Calculated properties

Calculations on Ca2V2O7 [P-1] with r2SCAN yield a density of 3.38 g/cm³, an energy relative to competing phases of -46 meV/atom and an E_coh of 6.05 eV/atom.
With r2SCAN, we obtain for CoAuCu [P3m1] (+2% biaxial strain in the (11-20) plane) a calculated bandgap energy of 0.00 eV.
Calculations on HfTi2Te4 [C2/m] with r2SCAN+rVV10 yield a logarithmic derivative of the magnetic moment with respect to volume of 2.98 and a K of 54.0 GPa.
Calculations on interstitial Bi (Bi_{i}) in CaBi2O4 [C2/c] with HSE06 yield a (3+/2+) charge transition level above the VBM of 2.15 eV, a (3+/2+) charge transition level below the CBM of 1.52 eV, a (1−/3−) charge transition level above the VBM of 3.24 eV and a (1−/3−) charge transition level below the CBM of 0.42 eV.
With r2SCAN, we obtain for Co6RhIr [P-6m2] (remark: metallic, and in good metals electrons carry most of the heat) a Pugh's ratio B/G of 2.80, a longitudinal sound velocity of 5.56 km s⁻¹, a transverse sound velocity of 2.74 km s⁻¹, an average speed of sound of 3.07 km s⁻¹, a Debye temperature of 403 K and a minimum phonon thermal conductivity of 1.2 W/(m·K).
With r2SCAN, we obtain for SrCaAgIn [F-43m] a rigidity modulus of 14.8 GPa, a Young's modulus E of 38.9 GPa, a ν of 0.31, a density of 4.96 g/cm³, a K of 35.0 GPa and a universal elastic anisotropy index of 2.1.
Calculations on Y2NiCoO6 [P2_1/c] with r2SCAN+U yield a √⟨u²⟩ per Cartesian component for Y at 0 K of 0.035 angstrom, a √⟨u²⟩ per Cartesian component for Ni at 0 K of 0.037 angstrom, a √⟨u²⟩ per Cartesian component for Co at 0 K of 0.033 angstrom and a √⟨u²⟩ per Cartesian component for O at 0 K of 0.054 angstrom.
Calculations on Ni(001) on top of TiO2-terminated cubic perovskite-type BaTiO3(001) with r2SCAN+rVV10 with HSE06 band edges yield an n-type Schottky barrier height of 0.11 eV.
Calculations on Bi2AuSe2 [P21/m] with r2SCAN+rVV10 yield a Bader partial charge averaged over Bi sites of 0.96 e, a Bader partial charge averaged over Au sites of -0.43 e and a Bader partial charge averaged over Se sites of -0.74 e.
Calculations on Y5TaN6 [C2/m] with r2SCAN yield a N(EF) including spin-orbit coupling of 0.19 per eV per atom and an atomization energy per atom with SOC of 6.55 eV/atom.
Calculations on alpha-zinc diphosphide with r2SCAN (remark: signs depend on the cell's orientation) yield a Pockels coefficient r41 of 0.02 pm/V.
Calculations on YCu5Al7 [Imm2] with r2SCAN yield an elastic stiffness constant C11 of 219 GPa, an elastic stiffness constant C12 of 69.6 GPa, an elastic stiffness constant C13 of 55.5 GPa, an elastic stiffness constant C22 of 236 GPa, an elastic stiffness constant C23 of 57.5 GPa and an elastic stiffness constant C33 of 257 GPa.
Calculations on Ta2Ni3Si [R-3m] with r2SCAN yield an imaginary part of the interband dielectric function at 3 eV of 15 and an imaginary part of the interband dielectric function at 5 eV of 11.
With r2SCAN, we obtain for YNiSb [P6_3/mmc] a free-carrier plasma energy without interband screening of 2.86 eV, a smallest principal Drude plasma energy ħω_p of 2.54 eV, a lowest plasmon excitation energy of 15.75 eV, a total solar absorptance of an opaque surface of 54 %, a luminous transmittance T_lum for a 10 nm thin film of 39 % and a width of the hyperbolic region of 0.04 eV.
With r2SCAN, we obtain for HfIr [P21/m] (no spin) an atomic volume of 17.6 Å3/atom.
With r2SCAN, we obtain for CaLaPdZn (1 0 0) [Amm2] (top layer LaZn, then CaPd) a work function Φ of 2.91 eV.
Calculations on Zr10Co5Ir4CuSn2Bi8 [P-4] with r2SCAN yield a net magnetic moment μ of 0.00 μB/atom.
With r2SCAN, we obtain for Ca3ZnAl4 [Pmmn] a Zn-site Vzz of 4.46 ×10²¹ V/m², an asymmetry parameter of the electric field gradient at Zn of 0.86, a Zn NQCC (absolute value) of 13.2 MHz and a frequency of the uppermost Zn NQR line of 3.56 MHz.
With r2SCAN, we obtain for Ba4YBi2TaO12 [P2/m] a calculated min. direct gap of 1.96 eV.
Calculations on Sc4IrCu3 [I4/mmm] (I4/mmm order with 42% unlike pairs) with r2SCAN+rVV10 yield an atomic volume of 16.7 Å3/atom.
With r2SCAN, we obtain for ThVO4 (1 3 0) [Cmc2_1] a surface energy σ of 1.07 J m-2.
With r2SCAN+rVV10 with HSE06 band edges, we obtain for a film of PtTe(0001) on NaBr(110) (remark: this method failed a lab check: a barrier's change between two metals on one substrate) an n-type Schottky barrier height of 3.11 eV and a p-type Schottky barrier height of 2.23 eV.
With PBEsol, we obtain for KNaPbHgCl6 [R3] a mean electronic dielectric constant ε∞ of 3.898 and an orientationally averaged refractive index in the long-wavelength limit of 1.974.
With r2SCAN, we obtain for HfZrC2 [P4/mmm] an average on-site IFC (Hf) of 274 N/m, an average on-site IFC (Zr) of 292 N/m and an average on-site IFC (C) of 214 N/m.
Calculations on VCrIr3 [P-1] with r2SCAN yield a calculated bandgap energy of 0.00 eV.
With strained cells' levels (r2SCAN, without spin-orbit coupling), we obtain for KNa3InGa3BiSb15 [Pm] (temperature: 600, bands: hse06, carriers: electrons, doping: 19) a CBM deformation potential E_def of 3.2 eV.
Calculations on La2InSi2 [Pbam] with r2SCAN yield an atomic volume of 25.6 Å3/atom.
Calculations on Mn2FeSn [F-43m] with r2SCAN yield a formation enthalpy of 0.13 eV/atom.
Calculations on CrV2Te4 [C2/m] with r2SCAN with spin–orbit coupling yield a magnetocrystalline anisotropy constant of 1.84 MJ/m³, an E_MAE of 0.66 meV per magnetic atom, an anisotropy field of 8.6 T, a magnetic hardness parameter κ of 2.81, an upper limit of the energy product of 58 kJ/m³ and a spin magnetisation of 0.54 T.
With r2SCAN+rVV10, we obtain for Im-3m Mo(100) on P42/mnm CoGa3(100) an ideal work of separation of 4.39 J m-2 and a minimum interfacial distance of 2.42 angstrom.
Calculations on YGaTe3 [Ama2] with HSE06 with spin–orbit coupling yield an undoped Seebeck coefficient at 600 K of -136 μV/K and an undoped Seebeck coefficient at 900 K of -128 μV/K.
With r2SCAN, we obtain for the (010) surface of Sr3AuSn3 [C2/m] (ending in Sr3AuSn3 over Sr3AuSn3) a mean in-plane tensile surface stress of 0.2 N/m.